CoCd$_3$Ca$_3$O$_8$ (space group R-3m, rhombohedral)
functional: r²SCAN+U
electric field gradient V$_{zz}$ at Ca: 3.85 ×10²¹ V/m²
EFG asymmetry parameter η at the Ca site: 0.57
magnitude of the Ca quadrupole coupling constant: 3.80 MHz
Ca NQR frequency ν$_{NQR}$ (highest line): 0.787 MHz
electric field gradient V$_{zz}$ at Cd: 8.88 ×10²¹ V/m²
EFG asymmetry parameter η at the Cd site: 0.51

AgBSe$_2$ (space group I-42d, tetragonal), $\mathrm{Vac_{B}}$, growth conditions giving the lowest defect formation energy
functional: r²SCAN with HSE06 band edges
formation energy ΔE$_f$ with the Fermi level at the center of the bandgap: -0.51 eV

PdAu4Sn (space group C2/m), +2.25% biaxial strain in the (010) plane
functional: DFT-HSE06
density of states N(E) averaged over approximately E$_F$ ± 0.2 eV: 0.272 states/eV per atom

melt-quenched amorphous Fe$_{64}$B$_{26}$Ni$_{10}$
functional: DFT-r2SCAN
remark: a learned potential made the glass
harmonic c$_V$ at 500 K: 0.524 J/g·K
harmonic c$_V$ at 600 K: 0.535 J/g·K

ordered Cd$_{0.5}$Zn$_{0.5}$SiP$_2$ (space group I-4, tetragonal), free holes
functional: HSE06 with spin–orbit coupling
Seebeck coefficient S at T = 300 K and doping concentration 1e+18 cm⁻³: 527 μV/K
Seebeck coefficient S at T = 300 K and doping concentration 1e+19 cm⁻³: 337 μV/K
Seebeck coefficient S at T = 300 K and doping concentration 1e+20 cm⁻³: 178 μV/K
Seebeck coefficient S at T = 300 K and doping concentration 1e+21 cm⁻³: 70 μV/K

AuRbO (space group I4/mmm, tetragonal)
functional: DFT-HSE06
electronic contribution to the dielectric constant: 3.48
refractive index n: 1.87
optical anisotropy Δn: 0.217
R (below E$_g$): 0.091
clamped-ion polarisability: 7.81 Å³ per formula unit

MoTeS$_4$ (space group P2/m, monoclinic), +3% biaxial strain in (100), no Poisson relaxation
functional: HSEsol
largest atomic spin magnetic moment: 1.882 μB

PtAu3Ga2 (space group Cmc21)
functional: DFT-r2SCAN
Fermi-level DOS projected onto Pt 5d orbitals (per eV per Pt atom): 0.20
Fermi-level DOS projected onto Au 5d orbitals (per eV per Au atom): 0.074
Fermi-level DOS projected onto Ga 4s orbitals (per eV per Ga atom): 0.092
Fermi-level DOS projected onto Ga 4p orbitals (per eV per Ga atom): 0.31